Simulation summary

crystal; space group; case; method; remark; result
monoclinic K2Nb3Cl9; C2/m, no. 12; -; HSE; -; computed smallest direct gap 1.56 eV
NaFeH3; P63/mmc; Li substituting for Fe, 1 in 6; HSE; -; "N(E) within ~0.4 eV of E_F 0.147 states/eV per atom; spin polarization near the Fermi level -100 %; total magnetization of the cell 9 Bohr magnetons; maximum local spin moment 3.442 Bohr magnetons"
BaCuO2; P4/mmm; (112) surface; r²SCAN; -; surface energy γ 0.7 J/m²
trigonal MnCo5; P-3m1, no. 164; -; r²SCAN; -; "largest local moment 3.32 Bohr magnetons; magnetization 2.20 T; absolute spin polarisation at the Fermi level 66 %; ferromagnetic stabilization energy relative to the lowest competing magnetic order 160 meV per magnetic atom"
tetragonal Mg5InGa4; P4/mmm, no. 123; -; r²SCAN; -; "λ at the reflectance dip 520 nm; R at the reflectance dip 45 %"
amorphous Ba38Hf38Zr24 oxide; -; -; r²SCAN+rVV10; a learned potential made the glass; "ρ 6.602 g/cm³; elastic modulus 75.941 GPa; average cation CN 6.354; average distance between bonded atoms 2.383 angstrom; formation energy per atom -3.546 eV per atom"
trigonal MgBeZn2O4; P3m1, no. 156; -; r²SCAN; -; "mass density 4.458 g/cm³; mean nearest-neighbor separation 1.839 angstrom; lattice parameter along the a axis 3.111 angstrom; lattice parameter c 10.13 angstrom; average distance from the O site to its 4 nearest neighbors 1.905 angstrom"
tetragonal Ni2RuRh; I-4m2, no. 119; -; r²SCAN; -; formation energy from the elements 0.1 eV per atom